Computed values

crystal & symmetry & case & method & remark & result \\
\hline
ZnMgTe$_2$ & #115 & H interstitial defect, in the growth that favours it most & r2SCAN+rVV10 with HSE06 band edges & - & formation energy ΔE$_f$ with the Fermi level at the center of the bandgap 1.89 eV \\
amorphous Fe56Nb16Si16P12 & - & - & r²SCAN & a learned potential made the glass & material density 7.02 g cm⁻³ \\